r²SCAN gives ScTa/a-HfO2 (remark: a learned potential made the glass) a Φm,vac (separated metal slab) of 3.14 eV and an unrelaxed work of separation of 3.68 J m⁻². r²SCAN predicts that largely disordered Re3Pb/a-ZrO2, with 2 O/nm² at the interface (remark: a learned potential made the glass) has a Φm,vac (separated metal slab) of 4.625 eV and an unrelaxed work of separation of 1.595 J m⁻². r²SCAN gives Tc3Ru/a-HfO2 (remark: a learned potential made the glass) a Φm,vac (separated metal slab) of 4.271 eV and an unrelaxed work of separation of 2.522 J m⁻². r²SCAN gives crystalline Hf3TiC4/a-Al2O3, with 2 O/nm² at the interface (remark: a learned potential made the glass) a Φm,vac (separated metal slab) of 4.655 eV and an unrelaxed work of separation of 3.687 J m⁻². r²SCAN gives largely disordered LaPt/a-ZrO2, with 7 O/nm² at the interface (remark: a learned potential made the glass) a Φm,vac (separated metal slab) of 3.242 eV. r²SCAN gives largely disordered YZr/a-ZrO2, with 4.5 O/nm² at the interface (remark: a learned potential made the glass) a Φm,vac (separated metal slab) of 3.005 eV. r²SCAN gives TaW/a-HfO2 (remark: a learned potential made the glass) a Φm,vac (separated metal slab) of 4.076 eV and an unrelaxed work of separation of 3.502 J m⁻². r²SCAN gives GaTi/a-ZrO2 (remark: a learned potential made the glass) a Φm,vac (separated metal slab) of 3.57 eV and an unrelaxed work of separation of 2.69 J m⁻². r²SCAN predicts that largely disordered Ca/a-ZrO2 (remark: a learned potential made the glass) has a Φm,vac (separated metal slab) of 2.975 eV and an unrelaxed work of separation of 3.791 J m⁻². r²SCAN gives Tl3W on amorphous HfSiO4 (remark: a learned potential made the glass) a Φm,vac (separated metal slab) of 3.541 eV and an unrelaxed work of separation of 0.236 J m⁻². r²SCAN predicts that largely disordered Y3Zn/a-Al2O3, with 2 O/nm² at the interface (remark: a learned potential made the glass) has a Φm,vac (separated metal slab) of 3.085 eV and an unrelaxed work of separation of 4.108 J m⁻². r²SCAN predicts that largely disordered BaLu/a-Al2O3, with 7 O/nm² at the interface (remark: a learned potential made the glass) has a Φm,vac (separated metal slab) of 2.752 eV. r²SCAN predicts that crystalline AlTc/a-Al2O3, with 4.5 O/nm² at the interface (remark: a learned potential made the glass) has a Φm,vac (separated metal slab) of 4.889 eV and an unrelaxed work of separation of 2.606 J m⁻². r²SCAN gives Bi3Au/a-HfO2 (remark: a learned potential made the glass) a Φm,vac (separated metal slab) of 4.05 eV and an unrelaxed work of separation of 0.221 J m⁻². r²SCAN gives largely disordered IrPb on amorphous HfO2 with 4.5 O/nm² between them (remark: a learned potential made the glass) a Φm,vac (separated metal slab) of 4.484 eV. r²SCAN predicts that AlSi3/a-HfO2 (remark: a learned potential made the glass) has a Φm,vac (separated metal slab) of 4.374 eV and an unrelaxed work of separation of 2.402 J m⁻². r²SCAN gives Hf3Zr on amorphous Al2O3 (remark: a learned potential made the glass) a Φm,vac (separated metal slab) of 3.448 eV and an unrelaxed work of separation of 4.262 J m⁻². r²SCAN predicts that Cu3Ag on amorphous ZrO2 (remark: a learned potential made the glass) has a Φm,vac (separated metal slab) of 4.17 eV and an unrelaxed work of separation of 0.901 J m⁻². r²SCAN gives crystalline Mo3Zr/a-HfO2, with 7 O/nm² at the interface (remark: a learned potential made the glass) a Φm,vac (separated metal slab) of 4.826 eV and an unrelaxed work of separation of 2.962 J m⁻². r²SCAN predicts that crystalline MoZrN2/a-HfSiO4 (remark: a learned potential made the glass) has a Φm,vac (separated metal slab) of 4.319 eV and an unrelaxed work of separation of 1.324 J m⁻². r²SCAN predicts that crystalline RuTa/a-HfSiO4 (remark: a learned potential made the glass) has a Φm,vac (separated metal slab) of 4.398 eV and an unrelaxed work of separation of 2.380 J m⁻². r²SCAN predicts that LuNb/a-Al2O3 (remark: a learned potential made the glass) has a Φm,vac (separated metal slab) of 2.971 eV and an unrelaxed work of separation of 3.786 J m⁻².